DFT results

cubic IrSe2 (Pa-3, #205)
functional: revTPSS
unit-cell volume: 219.3 Å³
number of atoms in the cell: 12

rhombohedral YSc3O6 (R3, #146)
functional: MACE-MPA-0+D3(BJ) (machine-learned potential)
volume of the conventional unit cell (hexagonal axes, 30 atoms): 370.7 Å³
volume per atom: 12.36 Å³

rhombohedral MoPd2 (R-3m, #166)
functional: MS-B86bl
unit cell volume (hexagonal axes, 9 atoms): 134.5 Å³
volume per atom: 14.94 Å³

Ti4C2AsSe (P-6m2)
functional: r2SCAN
volume of the unit cell: 106.7 Å³
number of formula units Z: 1

LaGdF6 (P-6m2)
functional: r2SCAN
conventional cell volume (Z = 1): 103.5 Å³

cubic CdS (F-43m, #216)
functional: PBE+D3(BJ)
cell volume V (8 atoms): 201.2 Å³

Ba3Y2S6 (I4/mmm)
functional: PET-OMat-S (machine-learned potential)
unit cell volume (22 atoms): 678.7 Å³
volume per atom: 30.85 Å³

tetragonal NaRuO4 (I4_1/a, #88)
functional: HSE06
cell volume V (Z = 4): 341.3 Å³
volume per atom: 14.22 Å³

tetragonal Pt2AgIn2 (P4/mbm, #127)
functional: r2SCAN
volume of the conventional unit cell: 185.4 Å³
number of atoms in the cell: 10

tetragonal Hf2FePdP2 (P-4m2, #115)
functional: LDA
volume of the conventional unit cell (Z = 1): 95.07 Å³
volume per atom: 15.84 Å³

Cd4S3Se (Pm)
functional: r2SCAN
volume of the unit cell: 419.2 Å³
number of formula units Z: 2

RhAu8 (I4/mmm)
functional: MACE-MPA-0 (machine-learned potential)
cell volume V: 316.9 Å³
number of atoms in the cell: 18

tetragonal Fe4TiSi3 (P4/mmm, #123)
functional: r2SCAN
cell volume V: 85.50 Å³
number of atoms in the cell: 8

CsCl-type MgAg
functional: AM05
unit cell volume: 35.49 Å³
number of formula units Z: 1

tetragonal SrAg2Si2 (I4/mmm, #139)
functional: PET-OMAD-S (machine-learned potential)
cell volume: 195.3 Å³
number of formula units Z: 2

rhombohedral KTlI2 (R-3m, #166)
functional: HSE06
unit cell volume (hexagonal axes, Z = 3): 545.3 Å³

murashkoite (FeP)
functional: PET-OMat-S (machine-learned potential)
remark: not the ground state
cell volume V (Z = 4): 90.58 Å³

monoclinic TiNiPt3 (Cm, #8)
functional: PBEsol
volume of the conventional unit cell: 141.0 Å³
number of formula units Z: 2

tetragonal LaRhTl4Si2 (P4/mmm, #123)
functional: PBEsol
unit cell volume (Z = 1): 185.4 Å³

Fe4Co5Al3 (Imm2)
functional: EAM (force field)
conventional cell volume: 292.6 Å³
number of formula units Z: 2

GaAl2AsSb2 (P3m1)
functional: PBEsol
volume of the conventional unit cell (Z = 2): 322.6 Å³

Cs3Zn4Sb5O18 (P-62c)
functional: r²SCAN+rVV10
cell volume V: 1040 Å³
number of atoms in the cell: 60

cubic Ca3Cr2Si3O12 (Ia-3d, #230)
functional: B3LYP
unit cell volume: 1768 Å³
number of atoms in the cell: 160

Mg4ZnO5 (C2/m)
functional: r2SCAN
unit cell volume: 186.8 Å³
number of formula units Z: 2

ErTlSe2 (R-3m)
functional: PET-OMat-S (machine-learned potential)
unit-cell volume (hexagonal axes): 348.7 Å³
number of formula units Z: 3

PbSn (Cm)
functional: PBEsol
conventional cell volume (Z = 8): 609.1 Å³

Pb3Sn2Se2Te3 (R3m)
functional: PBEsol
conventional cell volume (hexagonal axes, Z = 3): 912.4 Å³

monoclinic Bi3Tl3Se2STe3 (Cm, #8)
functional: PET-OMat-S (machine-learned potential)
unit cell volume: 796.9 Å³
number of atoms in the cell: 24

Ga3AlNSb3 (Cm)
functional: MACE-MPA-0 (machine-learned potential)
unit-cell volume (Z = 2): 392.4 Å³

tetragonal YbTiWO6 (P4mm, #99)
functional: PBE
cell volume: 118.0 Å³
number of atoms in the cell: 9

LiSrCoF6 (P21/c)
functional: r²SCAN+U
volume of the conventional unit cell: 467.6 Å³
number of atoms in the cell: 36

rock-salt LaSb (Fm-3m, #225)
functional: PET-OMAD-S (machine-learned potential)
unit cell volume (8 atoms): 273.1 Å³